Computed values

At the r²SCAN level, BaAuGe [No. 187] shows a Ge 4p PDOS per atom integrated over occupied states of 3.6 and a germanium 4p band centre (filled states only, Fermi level at zero) of -1.88 eV.
According to r2SCAN+rVV10, C14H10Cl2N4 [No. 15] has a C 2p PDOS per atom integrated over occupied states of 2.7, an occupied C 2p band centre relative to the VBM of -5.61 eV, a H 1s PDOS per atom integrated over occupied states of 0.6, an occupied H 1s band centre relative to the VBM of -6.76 eV, a N 2p PDOS per atom integrated over occupied states of 3.4 and an occupied N 2p band centre relative to the VBM of -5.20 eV.
At the r²SCAN level, CePt2In2 [P21/m] shows a Ce 5d PDOS per atom integrated over occupied states of 2.2, a cerium 5d band centre (filled states only, Fermi level at zero) of -2.96 eV, a Ce 4f PDOS per atom integrated over occupied states of 1.2, a cerium 4f band centre (filled states only, Fermi level at zero) of -0.34 eV, a Pt 5d PDOS per atom integrated over occupied states of 9.0 and a platinum 5d band centre (filled states only, Fermi level at zero) of -3.31 eV.
At the r²SCAN level, Rh2Pt3Cu [No. 123] shows a Rh 4d PDOS per atom integrated over occupied states of 8.2, a rhodium 4d band centre (filled states only, Fermi level at zero) of -2.85 eV, a Pt 5d PDOS per atom integrated over occupied states of 8.9, a platinum 5d band centre (filled states only, Fermi level at zero) of -3.61 eV, a Cu 3d PDOS per atom integrated over occupied states of 9.7 and a copper 3d band centre (filled states only, Fermi level at zero) of -2.46 eV.
According to r²SCAN, Zr3NiGa3 [C2/m] has a Zr 4d PDOS per atom integrated over occupied states of 3.0, a zirconium 4d band centre (filled states only, Fermi level at zero) of -1.72 eV, a Ni 3d PDOS per atom integrated over occupied states of 8.8, a nickel 3d band centre (filled states only, Fermi level at zero) of -2.09 eV, a Ga 4s PDOS per atom integrated over occupied states of 1.1 and a gallium 4s band centre (filled states only, Fermi level at zero) of -6.70 eV.
According to r²SCAN, EuCu2Sn2 [C2/m] has a Sn 5s PDOS per atom integrated over occupied states of 1.4, a tin 5s band centre (filled states only, Fermi level at zero) of -7.45 eV, a Sn 5p PDOS per atom integrated over occupied states of 3.0 and a tin 5p band centre (filled states only, Fermi level at zero) of -2.72 eV.
According to r²SCAN, Ni2CuAgN [P4/mmm] has a N 2p PDOS per atom integrated over occupied states of 4.4 and a nitrogen 2p band centre (filled states only, Fermi level at zero) of -6.33 eV.
According to r2SCAN+rVV10, RuSe [P4/nmm] has a Ru 4d PDOS per atom integrated over occupied states of 7.3, a ruthenium 4d band centre (filled states only, Fermi level at zero) of -2.58 eV, a Se 4p PDOS per atom integrated over occupied states of 4.1 and a selenium 4p band centre (filled states only, Fermi level at zero) of -4.91 eV.
At the r²SCAN level, Ti3Sb2(PO4)6 [No. 146] shows a P 3p PDOS per atom integrated over occupied states of 1.0, an occupied P 3p band centre relative to the VBM of -5.46 eV, an O 2p PDOS per atom integrated over occupied states of 5.0 and an occupied O 2p band centre relative to the VBM of -3.30 eV.
According to r2SCAN+U, SrNpHfO6 [No. 163] has an O 2p PDOS per atom integrated over occupied states of 4.7 and an occupied O 2p band centre relative to the VBM of -2.12 eV.
At the r²SCAN level, Ti4Cr2Al3C3 [No. 15] shows a C 2p PDOS per atom integrated over occupied states of 3.3 and a carbon 2p band centre (filled states only, Fermi level at zero) of -4.00 eV.
At the r²SCAN level, SrCaYBiO6 [No. 16] shows an O 2p PDOS per atom integrated over occupied states of 5.1 and an occupied O 2p band centre relative to the VBM of -1.37 eV.
At the r²SCAN level, La4AgN2 [No. 63] shows a La 5d PDOS per atom integrated over occupied states of 1.9, a lanthanum 5d band centre (filled states only, Fermi level at zero) of -1.81 eV, a La 4f PDOS per atom integrated over occupied states of 0.2, a lanthanum 4f band centre (filled states only, Fermi level at zero) of -1.95 eV, an Ag 4d PDOS per atom integrated over occupied states of 9.7 and a silver 4d band centre (filled states only, Fermi level at zero) of -5.21 eV.
At the r²SCAN level, TiSnO4 [I41md] shows a Ti 3d PDOS per atom integrated over occupied states of 1.9, an occupied Ti 3d band centre relative to the VBM of -3.43 eV, a Sn 5s PDOS per atom integrated over occupied states of 0.6, an occupied Sn 5s band centre relative to the VBM of -6.72 eV, a Sn 5p PDOS per atom integrated over occupied states of 0.8 and an occupied Sn 5p band centre relative to the VBM of -4.23 eV.
At the r²SCAN level, La2ScGa2 [C2/m] shows a Ga 4s PDOS per atom integrated over occupied states of 1.2, a gallium 4s band centre (filled states only, Fermi level at zero) of -5.83 eV, a Ga 4p PDOS per atom integrated over occupied states of 2.4 and a gallium 4p band centre (filled states only, Fermi level at zero) of -1.25 eV.
According to r²SCAN, Y2Au3GaAl4 [No. 115] has a Ga 4p PDOS per atom integrated over occupied states of 2.4, a gallium 4p band centre (filled states only, Fermi level at zero) of -3.68 eV, an Al 3p PDOS per atom integrated over occupied states of 2.4 and an aluminum 3p band centre (filled states only, Fermi level at zero) of -3.48 eV.
At the r²SCAN level, Sc8Ge3Te4S [R-3m] shows a Te 5s PDOS per atom integrated over occupied states of 1.7, a tellurium 5s band centre (filled states only, Fermi level at zero) of -12.31 eV, a Te 5p PDOS per atom integrated over occupied states of 4.7, a tellurium 5p band centre (filled states only, Fermi level at zero) of -3.92 eV, a S 3p PDOS per atom integrated over occupied states of 4.8 and a sulfur 3p band centre (filled states only, Fermi level at zero) of -5.16 eV.
At the r²SCAN level, Mg14HfZn [No. 38] shows a Hf 5d PDOS per atom integrated over occupied states of 4.1, a hafnium 5d band centre (filled states only, Fermi level at zero) of -1.26 eV, a Zn 3d PDOS per atom integrated over occupied states of 10 and a zinc 3d band centre (filled states only, Fermi level at zero) of -7.21 eV.
At the r²SCAN level, CeTiAsO2 [Cmcm] shows an As 4s PDOS per atom integrated over occupied states of 1.6, an arsenic 4s band centre (filled states only, Fermi level at zero) of -11.22 eV, an As 4p PDOS per atom integrated over occupied states of 3.8, an arsenic 4p band centre (filled states only, Fermi level at zero) of -3.00 eV, an O 2p PDOS per atom integrated over occupied states of 4.8 and an oxygen 2p band centre (filled states only, Fermi level at zero) of -4.66 eV.
According to r²SCAN, Sc2HfZn3 [No. 123] has a Sc 3d PDOS per atom integrated over occupied states of 2.1, a scandium 3d band centre (filled states only, Fermi level at zero) of -1.59 eV, a Hf 5d PDOS per atom integrated over occupied states of 3.6, a hafnium 5d band centre (filled states only, Fermi level at zero) of -1.91 eV, a Zn 3d PDOS per atom integrated over occupied states of 9.9 and a zinc 3d band centre (filled states only, Fermi level at zero) of -7.29 eV.
At the r²SCAN level, U3Ni3Sn4 [No. 220] shows a Sn 5s PDOS per atom integrated over occupied states of 1.3, a tin 5s band centre (filled states only, Fermi level at zero) of -7.46 eV, a Sn 5p PDOS per atom integrated over occupied states of 2.6 and a tin 5p band centre (filled states only, Fermi level at zero) of -2.49 eV.
At the r2SCAN+rVV10 level, Cu2Se3O6 [No. 2] shows a Cu 3d PDOS per atom integrated over occupied states of 9.3, an occupied Cu 3d band centre relative to the VBM of -2.06 eV, a Se 4p PDOS per atom integrated over occupied states of 2.6, an occupied Se 4p band centre relative to the VBM of -5.08 eV, an O 2p PDOS per atom integrated over occupied states of 4.7 and an occupied O 2p band centre relative to the VBM of -4.69 eV.
At the r²SCAN level, TiNbSb [No. 62] shows a Sb 5p PDOS per atom integrated over occupied states of 3.6 and an antimony 5p band centre (filled states only, Fermi level at zero) of -4.15 eV.
At the r²SCAN level, ScHf5Zr2 [Fmm2] shows a Sc 3d PDOS per atom integrated over occupied states of 1.8, a scandium 3d band centre (filled states only, Fermi level at zero) of -1.34 eV, a Hf 5d PDOS per atom integrated over occupied states of 3.0, a hafnium 5d band centre (filled states only, Fermi level at zero) of -1.53 eV, a Zr 4d PDOS per atom integrated over occupied states of 3.1 and a zirconium 4d band centre (filled states only, Fermi level at zero) of -1.56 eV.
According to r²SCAN, RhAuSn4 [No. 123] has a Rh 4d PDOS per atom integrated over occupied states of 8.5, a rhodium 4d band centre (filled states only, Fermi level at zero) of -2.77 eV, an Au 5d PDOS per atom integrated over occupied states of 9.6, a gold 5d band centre (filled states only, Fermi level at zero) of -5.61 eV, a Sn 5s PDOS per atom integrated over occupied states of 1.5 and a tin 5s band centre (filled states only, Fermi level at zero) of -7.51 eV.
According to r²SCAN, Sc11Ge10 [No. 139] has a Sc 3d PDOS per atom integrated over occupied states of 1.9, a scandium 3d band centre (filled states only, Fermi level at zero) of -2.02 eV, a Ge 4s PDOS per atom integrated over occupied states of 1.4, a germanium 4s band centre (filled states only, Fermi level at zero) of -8.78 eV, a Ge 4p PDOS per atom integrated over occupied states of 3.2 and a germanium 4p band centre (filled states only, Fermi level at zero) of -2.77 eV.
According to r²SCAN, In2P2O7 [No. 14] has an In 5s PDOS per atom integrated over occupied states of 1.2, an occupied In 5s band centre relative to the VBM of -2.06 eV, an In 5p PDOS per atom integrated over occupied states of 0.6, an occupied In 5p band centre relative to the VBM of -4.86 eV, a P 3p PDOS per atom integrated over occupied states of 1.1 and an occupied P 3p band centre relative to the VBM of -6.09 eV.
According to r²SCAN, Ba3Pb(BO3)3 [No. 148] has a Ba 5p PDOS per atom integrated over occupied states of 5.9, an occupied Ba 5p band centre relative to the VBM of -10.87 eV, a Pb 6s PDOS per atom integrated over occupied states of 1.4, an occupied Pb 6s band centre relative to the VBM of -6.21 eV, a Pb 6p PDOS per atom integrated over occupied states of 0.9 and an occupied Pb 6p band centre relative to the VBM of -4.18 eV.
According to r2SCAN+rVV10, C4H12AgNS5 [No. 9] has a H 1s PDOS per atom integrated over occupied states of 0.6, an occupied H 1s band centre relative to the VBM of -6.83 eV, a S 3p PDOS per atom integrated over occupied states of 4.1 and an occupied S 3p band centre relative to the VBM of -3.55 eV.
According to r²SCAN, Zr2Rh5Ga [No. 55] has a Ga 4p PDOS per atom integrated over occupied states of 2.3 and a gallium 4p band centre (filled states only, Fermi level at zero) of -3.28 eV.
According to r²SCAN, MoCr2PtN [No. 123] has a N 2p PDOS per atom integrated over occupied states of 4.1 and a nitrogen 2p band centre (filled states only, Fermi level at zero) of -6.42 eV.
At the r²SCAN level, Ni5Zn2GeB2 [P4/mbm] shows a Ni 3d PDOS per atom integrated over occupied states of 8.9, a nickel 3d band centre (filled states only, Fermi level at zero) of -2.56 eV, a Zn 3d PDOS per atom integrated over occupied states of 10, a zinc 3d band centre (filled states only, Fermi level at zero) of -7.74 eV, a Ge 4s PDOS per atom integrated over occupied states of 1.5 and a germanium 4s band centre (filled states only, Fermi level at zero) of -10.04 eV.